{"compound": "Ca3Au4Zn2", "space_group": "C2/m", "method": "r2SCAN", "C_abs/V of a small sphere in water (400–700 nm) [μm²/μm³]": 25, "C_abs/V of a small sphere in water (700–1350 nm) [μm²/μm³]": 6.8}
{"compound": "RbBiZnTe3", "space_group": "Cmcm", "method": "HSE06", "computed band gap [eV]": 0.92}
{"compound": "HfTiCAs", "space_group": "P-3m1", "method": "r2SCAN", "G [GPa]": 105, "E [GPa]": 264, "Poisson's ratio": 0.25, "volumetric mass density [g/cm3]": 8.92, "bulk modulus under hydrostatic loading [GPa]": 177, "Ranganathan–Ostoja-Starzewski anisotropy index": 0.58}
{"compound": "LiC3O3N3H3Cl", "space_group": "No. 160", "method": "r²SCAN+rVV10", "hydrogen 1s occupation number per atom": 0.5, "H 1s-band center vs. VBM (occupied states) [eV]": -7.09, "chlorine 3p occupation number per atom": 5.7, "Cl 3p-band center vs. VBM (occupied states) [eV]": -0.39}
{"compound": "Ruddlesden-Popper Ba2ZrO4", "space_group": "No. 139", "system": "Al on the Zr site (AlZr)", "method": "r²SCAN with HSE06 band edges", "remark": "further charges may be stable", "emission FWHM at 300 K for electron capture in charge state 0 [eV]": 0.60}
{"compound": "NdTe2Se", "space_group": "Cmcm", "method": "r²SCAN+rVV10", "Fermi-level density of states [per eV per atom]": 0.16}
{"compound": "NbV2Al2", "space_group": "No. 12", "method": "r²SCAN with spin–orbit coupling", "μ_orb of V (spins ∥ b) [μB]": -0.009}
{"compound": "LaAu2GeSi", "space_group": "No. 107", "method": "r2SCAN", "plasma frequency ωp [eV]": 4.78, "root mean square (RMS) electron velocity on the Fermi surface [×10⁵ m/s]": 8.03, "electrical resistivity times electron MFP [×10⁻¹⁶ Ω m²]": 17.6, "ħω_p,min [eV]": 4.70, "max. plasma freq. [eV]": 4.82, "figure of merit ρλ along the optimal transport axis [×10⁻¹⁶ Ω m²]": 16.7}
{"compound": "Bi3O2Se3", "space_group": "No. 139", "method": "GLLB-SC", "computed energy gap at the GLLB-SC level [eV]": 0.99}
{"compound": "TiCr5Al2", "space_group": "P-4m2", "method": "PET-OMat-S (machine-learned potential)", "remark": "without LO-TO splitting", "highest-frequency Γ mode without LO–TO splitting [cm^-1]": 397}
{"compound": "Nb5Si3 (pentaniobium trisilicide)", "space_group": "No. 140", "method": "r2SCAN", "remark": "without LO-TO splitting", "highest-frequency Γ mode without LO–TO splitting [cm^-1]": 413}
{"compound": "CaRhSn2", "space_group": "No. 63", "method": "r2SCAN", "average imaginary part of the interband relative permittivity (800–2500 nm)": 26}
{"compound": "Pb2AuI7", "space_group": "P-1", "method": "r²SCAN+rVV10", "electron effective mass [m_0]": 0.74}
{"compound": "BaNi2V2O8", "space_group": "R-3", "system": "at 300 K", "method": "r²SCAN+U", "median free path of the heat carriers [nm]": 20, "median vg (heat carriers) [km/s]": 2.6, "thermal-conductivity-weighted median phonon lifetime [ps]": 7.1}
{"compound": "L21 Rh2CuSn", "method": "r2SCAN", "TCR at 300 K [% per K]": 0.36, "resistivity ρ at T = 77 K [μΩ cm]": 0.81, "8 nm wire resistivity at 300 K along the best of three axes [μΩ cm]": 26, "current-weighted electron mean free path at 300 K [nm]": 34, "Drude lifetime τD at T = 300 K [fs]": 40, "electronic thermal conductivity κe at 300 K estimated using the Wiedemann-Franz law [W m⁻¹ K⁻¹]": 150}
{"compound": "AlTi3N4", "space_group": "Pm-3m", "method": "r2SCAN", "G [GPa]": 201, "E [GPa]": 489}
{"compound": "MgPu2Br6", "space_group": "No. 12", "method": "r²SCAN+rVV10", "net magnetic moment of the monolayer [μB per formula unit]": 12, "layer height h from lowest to highest nucleus [Å]": 4.06, "lattice strain on going from bulk to free-standing monolayer [%]": 0.0, "bulk interlayer spacing [Å]": 6.74, "distance of closest approach between atoms of different layers [Å]": 3.81}
{"compound": "Mo2O3(PO4)2", "space_group": "No. 62", "method": "r2SCAN", "molybdenum 4d occupation number per atom": 3.3, "Mo 4d-band center vs. VBM (occupied states) [eV]": -4.28, "phosphorus 3p occupation number per atom": 1.0, "P 3p-band center vs. VBM (occupied states) [eV]": -5.07, "oxygen 2p occupation number per atom": 4.8, "O 2p-band center vs. VBM (occupied states) [eV]": -2.70}
{"compound": "MgInMoF6", "space_group": "No. 163", "method": "r²SCAN+U", "magnitude of CQ(In) [MHz]": 49.6, "highest NQR transition frequency for In [MHz]": 8.26, "principal component of the electric field gradient at the molybdenum site [×10²¹ V/m²]": 2.97, "asymmetry parameter of the electric field gradient at Mo": 0.00, "magnitude of CQ(Mo) [MHz]": 1.58, "highest NQR transition frequency for Mo [MHz]": 0.473}
{"compound": "Ag3NbSe2S2", "space_group": "No. 35", "system": "F on the Se site (FSe)", "method": "r²SCAN+rVV10 with HSE06 band edges", "number of unpaired electrons in the +1 charge state": 0.00, "number of unpaired electrons in the 0 charge state": 1, "number of unpaired electrons in the -1 charge state": 0.00}
{"compound": "3R-silver aluminate", "system": "Ge on the Ag site (GeAg), 14.3% Ge", "method": "mBJ", "net spin magnetic moment per cell [μB]": 1, "largest single-site spin moment (m_max) [μB]": 0.317}
{"compound": "Sr2Au3GaGe4", "space_group": "No. 115", "method": "r2SCAN", "dip position in the reflection spectrum [nm]": 400, "dip reflectance [%]": 45}
{"compound": "Mn2Pd5Ge", "space_group": "No. 55", "method": "r2SCAN", "Fermi-level density of states [per eV per atom]": 0.21}
{"compound": "Sc2TeO6", "space_group": "P42/mnm", "method": "r2SCAN", "scandium 3d occupation number per atom": 1.1, "Sc 3d-band center vs. VBM (occupied states) [eV]": -3.02, "tellurium 5s occupation number per atom": 0.7, "Te 5s-band center vs. VBM (occupied states) [eV]": -9.49, "tellurium 5p occupation number per atom": 1.2, "Te 5p-band center vs. VBM (occupied states) [eV]": -5.60}